{"compound": "smirnite (Bi2O2(TeO3))", "method": "r²SCAN+rVV10", "electron polaron level below the CBM [eV]": 0.79, "self-trapping energy EST for electrons [eV]": 0.02, "depth of the self-trapped electron level on Bi [eV]": 0.00}